DFT results

## ScNbCo$_2$Sb$_2$ (Pmn2$_1$)
r2SCAN shifted to the HSE06 gap results
long-wavelength limit of the optical refractive index n$_∞$: 4.14
high-frequency dielectric constant ε$_∞$: 17.1
index of refraction at 589 nm: 5.67
Δn (long-wavelength limit): 0.035
birefringence at 589 nm: 0.096
direct-transition absorption onset at α = 1 × 10⁴ cm⁻¹: 1.75 eV

## K$_2$NaAgSe$_2$ (Ibam)
r2SCAN+rVV10 shifted to the HSE06 gap results
long-wavelength limit of the optical refractive index n$_∞$: 2.14
high-frequency dielectric constant ε$_∞$: 4.56
index of refraction at 589 nm: 2.33
Δn (long-wavelength limit): 0.026
birefringence at 589 nm: 0.041
direct-transition absorption onset at α = 1 × 10⁴ cm⁻¹: 2.26 eV

## SrEu(OH)$_2$Br$_2$ (Cm)
r2SCAN shifted to the HSE06 gap results
long-wavelength limit of the optical refractive index n$_∞$: 1.76
high-frequency dielectric constant ε$_∞$: 3.10
index of refraction at 589 nm: 1.80
Δn (long-wavelength limit): 0.042
birefringence at 589 nm: 0.052
direct-transition absorption onset at α = 1 × 10⁴ cm⁻¹: 3.14 eV

## PtS2 (Pnma)
r2SCAN shifted to the HSE06 gap results
long-wavelength limit of the optical refractive index n$_∞$: 3.84
high-frequency dielectric constant ε$_∞$: 14.8
index of refraction at 589 nm: 4.89
Δn (long-wavelength limit): 0.357
birefringence at 589 nm: 0.420
direct-transition absorption onset at α = 1 × 10⁴ cm⁻¹: 1.38 eV

## iron thioaluminate (I-4)
r2SCAN shifted to the HSE06 gap results
long-wavelength limit of the optical refractive index n$_∞$: 2.06
high-frequency dielectric constant ε$_∞$: 4.25
index of refraction at 589 nm: 2.11
Δn (long-wavelength limit): 0.008
birefringence at 589 nm: 0.011
ν$_d$: 27

## CsSrYBr6 (P-31c)
r2SCAN+rVV10 shifted to the HSE06 gap results
long-wavelength limit of the optical refractive index n$_∞$: 1.69
high-frequency dielectric constant ε$_∞$: 2.84
index of refraction at 589 nm: 1.71
Δn (long-wavelength limit): 0.006
birefringence at 589 nm: 0.006
ν$_d$: 33

## InGaMoO6 (P42nm)
r2SCAN shifted to the HSE06 gap results
long-wavelength limit of the optical refractive index n$_∞$: 2.35
high-frequency dielectric constant ε$_∞$: 5.54
index of refraction at 589 nm: 2.49
Δn (long-wavelength limit): 0.052
birefringence at 589 nm: 0.033
direct-transition absorption onset at α = 1 × 10⁴ cm⁻¹: 3.13 eV

## Rb2(C6HO4Cl2)2(C6H2O4Cl2)·6H2O (P-1)
r2SCAN+rVV10 shifted to the HSE06 gap results
long-wavelength limit of the optical refractive index n$_∞$: 1.97
high-frequency dielectric constant ε$_∞$: 3.90
index of refraction at 589 nm: 2.51
Δn (long-wavelength limit): 0.236
birefringence at 589 nm: 0.656
direct-transition absorption onset at α = 1 × 10⁴ cm⁻¹: 2.03 eV

## CdSe$_2$O$_5$ (C2/c)
r2SCAN shifted to the HSE06 gap results
long-wavelength limit of the optical refractive index n$_∞$: 1.91
high-frequency dielectric constant ε$_∞$: 3.65
index of refraction at 589 nm: 1.95
Δn (long-wavelength limit): 0.224
birefringence at 589 nm: 0.254
ν$_d$: 28

## CsK$_2$TiF$_6$ (P2$_1$/c)
r2SCAN+U shifted to the HSE06 gap results
long-wavelength limit of the optical refractive index n$_∞$: 1.45
high-frequency dielectric constant ε$_∞$: 2.11
index of refraction at 589 nm: 1.46
Δn (long-wavelength limit): 0.009
birefringence at 589 nm: 0.009
ν$_d$: 77

## Ba$_2$Mg$_7$F$_{18}$ (P-1)
r2SCAN shifted to the HSE06 gap results
long-wavelength limit of the optical refractive index n$_∞$: 1.44
high-frequency dielectric constant ε$_∞$: 2.06
index of refraction at 589 nm: 1.44
Δn (long-wavelength limit): 0.007
birefringence at 589 nm: 0.007
ν$_d$: 110

## K$_3$Tl$_3$CaBr$_8$ (R-3m)
r2SCAN+rVV10 shifted to the HSE06 gap results
long-wavelength limit of the optical refractive index n$_∞$: 1.82
high-frequency dielectric constant ε$_∞$: 3.30
index of refraction at 589 nm: 1.87
Δn (long-wavelength limit): 0.034
birefringence at 589 nm: 0.040
ν$_d$: 23